Computed values

DFT-r2SCAN gives YAu2Al4 (space group Pnma, #62) an energy above hull of 14 meV/atom, a cohesive energy of 4.25 eV/atom, a states at Fermi level of 0.23 per eV per atom, an unenhanced Sommerfeld coefficient of 3.71 mJ/(mol K²), a density of 7.71 g/cm³ and a formation energy with spin-orbit coupling of -0.668 eV/atom.
r2SCAN+rVV10 gives HfCl4 (space group P2/c) a vibrational entropy (50 K) of 30.5 J/(mol K), a vibrational entropy (100 K) of 73.0 J/(mol K), a vibrational entropy (200 K) of 138.0 J/(mol K), a vibrational entropy (298 K) of 182.0 J/(mol K), a vibrational entropy (600 K) of 266.0 J/(mol K) and a vibrational entropy (1000 K) of 328.5 J/(mol K). In the lab, HfCl4 (P2/c) shows a standard entropy of 190.9 J/(mol K) (298 K).
PBEsol+DMFT gives Ti2CoGa3 (space group P63/mmc, #194) an electronic heat capacity coefficient γ of 34.836 mJ/(mol K²).
DFT-r2SCAN gives CaZnOSe (space group P63mc) an isochoric heat capacity (50 K) of 23.6 J/(mol K), an isochoric heat capacity (100 K) of 52.8 J/(mol K), an isochoric heat capacity (200 K) of 79.2 J/(mol K), an isochoric heat capacity (298 K) of 88.8 J/(mol K), an isochoric heat capacity (600 K) of 96.8 J/(mol K) and an isochoric heat capacity (1000 K) of 98.8 J/(mol K).
DFT-r2SCAN gives CoNi5Al6 (space group Cmmm, #65) an energy above hull of 4 meV/atom, a cohesive energy of 4.78 eV/atom, a states at Fermi level of 0.36 per eV per atom, an unenhanced Sommerfeld coefficient of 10.1 mJ/(mol K²) and a density of 6.06 g/cm³.
r2SCAN+rVV10 gives AgBi2 (space group C2/m, #12) an energy above hull of 132 meV/atom, a cohesive energy of 2.62 eV/atom, a states at Fermi level of 0.41 per eV per atom, an unenhanced Sommerfeld coefficient of 2.88 mJ/(mol K²), a density of 10.71 g/cm³ and a formation energy with spin-orbit coupling of 0.139 eV/atom.
DFT-r2SCAN predicts that MgZr2Sn (space group P4/mmm) has a lowest optical phonon at the zone centre (negative if imaginary) of 134.3 cm⁻¹, a mean linear thermal expansion coefficient at 300 K of 9.780 10⁻⁶/K, a mean Grüneisen parameter at 300 K of 1.449, a heat capacity at constant pressure at 300 K of 97.72 J/(mol K) and an entropy at 298.15 K of 138.44 J/(mol K).
DFT-r2SCAN gives TaV3C2As2 (space group P3m1) an energy above hull of 35 meV/atom, a cohesive energy of 5.99 eV/atom, a states at Fermi level of 0.49 per eV per atom, an unenhanced Sommerfeld coefficient of 9.20 mJ/(mol K²), a density of 8.49 g/cm³ and a formation energy with spin-orbit coupling of -0.617 eV/atom.
DFT-r2SCAN gives HfZrSb (space group P4/nmm, #129) an energy above hull of 15 meV/atom, a cohesive energy of 5.50 eV/atom, a states at Fermi level of 0.64 per eV per atom, an unenhanced Sommerfeld coefficient of 4.53 mJ/(mol K²), a density of 9.72 g/cm³ and a formation energy with spin-orbit coupling of -0.633 eV/atom.
DFT-r2SCAN gives ScGeTaO6 (space group P42nm, #102) an isochoric heat capacity (50 K) of 17.1 J/(mol K), an isochoric heat capacity (100 K) of 55.8 J/(mol K), an isochoric heat capacity (200 K) of 125.1 J/(mol K), an isochoric heat capacity (298 K) of 164.7 J/(mol K), an isochoric heat capacity (600 K) of 205.2 J/(mol K) and an isochoric heat capacity (1000 K) of 216.9 J/(mol K).
DFT-r2SCAN gives Ba2Pd4Ga3Si (space group P-4m2, #115) an energy above hull of 69 meV/atom, a cohesive energy of 4.04 eV/atom, a states at Fermi level of 0.53 per eV per atom, an unenhanced Sommerfeld coefficient of 12.6 mJ/(mol K²) and a density of 7.42 g/cm³.
DFT-r2SCAN predicts that La2Rh2Cd (space group P4/mbm, #127) has an energy above hull of 51 meV/atom, a cohesive energy of 4.63 eV/atom, a states at Fermi level of 0.66 per eV per atom, an unenhanced Sommerfeld coefficient of 7.80 mJ/(mol K²) and a density of 8.49 g/cm³.
PET-MAD, harmonic, on a structure that the potential relaxed and DFT didn't predicts that Mg3O2S (space group Immm, #71) has a ratio of the lowest phonon gap's upper edge to its lower (1 if there is no gap) by a learned potential of 1, a zero-point energy by a learned potential of 63.2 meV per atom and a vibrational entropy at 298 K by a learned potential of 106.8 J/(mol K).
DFT-r2SCAN gives CaY2Ni4Ga2 (space group C2/m, #12) an energy above hull of 14 meV/atom, a cohesive energy of 4.35 eV/atom, a states at Fermi level of 0.62 per eV per atom, an unenhanced Sommerfeld coefficient of 13.05 mJ/(mol K²) and a density of 6.09 g/cm³.
DFT-r2SCAN predicts that Zr6BBi2 (space group P-62m, #189) has an energy above hull of 0.0 meV/atom, a cohesive energy of 5.47 eV/atom, a states at Fermi level of 0.32 per eV per atom, an unenhanced Sommerfeld coefficient of 6.84 mJ/(mol K²), a density of 8.40 g/cm³ and a formation energy with spin-orbit coupling of -0.463 eV/atom.
DFT-r2SCAN predicts that LaGaGe (space group I41md, #109) has an energy above hull of 10 meV/atom, a cohesive energy of 4.40 eV/atom, a states at Fermi level of 0.31 per eV per atom, an unenhanced Sommerfeld coefficient of 2.19 mJ/(mol K²) and a density of 6.65 g/cm³.
DFT-PBEsol predicts that Ba2ZrPdO6 (space group Fm-3m, #225) has a lowest optical phonon at the zone centre (negative if imaginary) of 117.2 cm⁻¹, a mean linear thermal expansion coefficient at 300 K of 8.055 10⁻⁶/K, a mean Grüneisen parameter at 300 K of 1.618, a heat capacity at constant pressure at 300 K of 205.1 J/(mol K), an entropy at 298.15 K of 227.0 J/(mol K) and a birefringence (extraordinary less ordinary index) of 0.000.
PBEsol+DMFT predicts that Hf3VP4 (space group P3m1) (on the lattice of Hf3TiP4) has an electronic heat capacity coefficient γ of 19.632 mJ/(mol K²).
DFT-r2SCAN predicts that Zr4NiC3 (space group P63/mmc, #194) has an energy above hull of 94 meV/atom, a cohesive energy of 7.07 eV/atom, a states at Fermi level of 0.22 per eV per atom, an unenhanced Sommerfeld coefficient of 4.16 mJ/(mol K²) and a density of 6.72 g/cm³.
DFT-r2SCAN gives Y8PdAg2 (space group C2/m) an energy above hull of 51 meV/atom, a cohesive energy of 4.14 eV/atom, a states at Fermi level of 0.85 per eV per atom, an unenhanced Sommerfeld coefficient of 22.0 mJ/(mol K²) and a density of 5.65 g/cm³.
DFT-r2SCAN predicts that NiAs-type TiSb (space group P63/mmc, #194) has a vibrational entropy (50 K) of 7.0 J/(mol K), a vibrational entropy (100 K) of 22.8 J/(mol K), a vibrational entropy (200 K) of 49.6 J/(mol K), a vibrational entropy (298 K) of 67.8 J/(mol K), a vibrational entropy (600 K) of 101.6 J/(mol K) and a vibrational entropy (1000 K) of 126.8 J/(mol K).
DFT-r2SCAN predicts that C15 CaPd2 (space group Fd-3m, #227) has a vibrational entropy (50 K) of 13.8 J/(mol K), a vibrational entropy (100 K) of 42.3 J/(mol K), a vibrational entropy (200 K) of 85.5 J/(mol K), a vibrational entropy (298 K) of 113.4 J/(mol K), a vibrational entropy (600 K) of 164.7 J/(mol K) and a vibrational entropy (1000 K) of 202.5 J/(mol K).
PBEsol+DMFT predicts that Co2Cu2Al(10-11) (space group R-3m, #166) (6.6 Å thick) has an electronic heat capacity coefficient γ of 41.045 mJ/(mol K²).
r2SCAN+rVV10, harmonic gives Ag2CdSiTe4 (space group I-42m) a ratio of the lowest phonon gap's upper edge to its lower (1 if there is no gap) by r2SCAN of 2.05, a zero-point energy by r2SCAN of 23.2 meV per atom and a vibrational entropy at 298 K by r2SCAN of 361.6 J/(mol K).